Simulation summary

## antifluorite potassium hexachloroplatinate, sulfur incorporated on the chlorine sublattice
r2SCAN+rVV10 with HSE06 band edges results
zero phonon line (hole capture at charge -1): 2.73 eV
relaxation energy (hole capture at charge -1): 0.54 eV
mean phonon energy (hole capture at charge -1): 20 meV
lower bound on the Huang Rhys factor (hole capture at charge -1): 26.2
classical barrier to nonradiative capture (hole capture at charge -1): 2.24 eV
emission peak if radiative (hole capture at charge -1): 2.19 eV

## RuMo2Se4 (P-1), N on Se's site, site 2i at 0.37 0.63 0.27
r2SCAN with HSE06 band edges results
remark: further charges may be stable
zero phonon line (electron capture at charge 0): 0.59 eV
relaxation energy (electron capture at charge 0): 0.09 eV
mean phonon energy (electron capture at charge 0): 36 meV
lower bound on the Huang Rhys factor (electron capture at charge 0): 2.5
classical barrier to nonradiative capture (electron capture at charge 0): 0.69 eV
emission peak if radiative (electron capture at charge 0): 0.50 eV

## GeAsSe (Pnna), phosphorus incorporated on the selenium sublattice
HSE06 hybrid DFT results
zero phonon line (hole capture at charge -1): 1.17 eV
relaxation energy (hole capture at charge -1): 0.19 eV
mean phonon energy (hole capture at charge -1): 29 meV
lower bound on the Huang Rhys factor (hole capture at charge -1): 6.7
classical barrier to nonradiative capture (hole capture at charge -1): 1.26 eV
emission peak if radiative (hole capture at charge -1): 0.98 eV

## 4H-silicon carbide, palladium interstitial
HSE06 hybrid DFT results
remark: further charges may be stable
zero phonon line (electron capture at charge +1): 2.21 eV
relaxation energy (electron capture at charge +1): 0.52 eV
mean phonon energy (electron capture at charge +1): 61 meV
classical barrier to nonradiative capture (electron capture at charge +1): 1.35 eV
emission peak if radiative (electron capture at charge +1): 1.68 eV
emission width at 300 K (electron capture at charge +1): 0.46 eV

## RhGeTe (Pbca), nitrogen incorporated on the tellurium sublattice
r2SCAN with HSE06 band edges results
zero phonon line (electron capture at charge 0): 0.38 eV
relaxation energy (electron capture at charge 0): 0.50 eV
mean phonon energy (electron capture at charge 0): 13 meV
lower bound on the Huang Rhys factor (electron capture at charge 0): 38.2
classical barrier to nonradiative capture (electron capture at charge 0): 0.01 eV

## PrCsS₂ (R-3m), missing sulfur atom
r2SCAN+rVV10 with HSE06 band edges results
remark: further charges may be stable
zero phonon line (hole capture at charge +1): 1.98 eV
relaxation energy (hole capture at charge +1): 0.65 eV
mean phonon energy (hole capture at charge +1): 22 meV
lower bound on the Huang Rhys factor (hole capture at charge +1): 30.3
classical barrier to nonradiative capture (hole capture at charge +1): 0.67 eV
emission peak if radiative (hole capture at charge +1): 1.32 eV

## C₂H₈NNaO₆P₂ (P-1), missing sodium atom
r2SCAN+rVV10 with HSE06 band edges results
remark: further charges may be stable
zero phonon line (electron capture at charge 0): 5.20 eV
relaxation energy (electron capture at charge 0): 1.87 eV
mean phonon energy (electron capture at charge 0): 106 meV
lower bound on the Huang Rhys factor (electron capture at charge 0): 17.7
classical barrier to nonradiative capture (electron capture at charge 0): 1.48 eV
emission peak if radiative (electron capture at charge 0): 3.33 eV

## magnesium aluminate spinel, beryllium incorporated on the aluminum sublattice
r2SCAN with HSE06 band edges results
zero phonon line (electron capture at charge 0): 4.84 eV
relaxation energy (electron capture at charge 0): 1.35 eV
mean phonon energy (electron capture at charge 0): 77 meV
lower bound on the Huang Rhys factor (electron capture at charge 0): 17.5
classical barrier to nonradiative capture (electron capture at charge 0): 2.26 eV
emission peak if radiative (electron capture at charge 0): 3.49 eV